r2SCAN run on W2CoIr3 (P21/m, #11) finished: volume of the unit cell (12 atoms) = 169.2 Å³
r2SCAN run on Zr2FeIr2CoGa2 (P-4m2, #115) (remark: doubtful) finished: volume of the unit cell = 121.7 Å³, number of atoms in the cell = 8, volume per atom = 15.21 Å³
PET-OMAD-S (machine-learned potential) run on Sn2GeSeTe2 (P-3m1, #164) finished: volume of the unit cell = 165.6 Å³, number of formula units Z = 1
r2SCAN run on RbTl3Si2Se6 (P1, #1) finished: volume of the unit cell = 373.1 Å³, number of formula units Z = 1